First-principles data

tetragonal CaAuCuSi₂ (space group I4̄m2) was studied in DFT-PBEsol, where its elastic stiffness coefficient c33 equals 200.1 GPa, its elastic stiffness coefficient c44 equals 55.59 GPa, its orientationally averaged unscreened plasma frequency equals 5.538 eV, its bare in-plane plasma frequency ω_p,ab equals 5.293 eV, its c-axis Drude plasma frequency equals 5.996 eV and its orientationally averaged ρλ figure of merit equals 14.14 10⁻¹⁶ Ω m².

Within PET-MAD-S 1.6 (machine-learned potential), CsK3Zn2Se4 (space group Cm) is found to have a bulk modulus B of 22 GPa.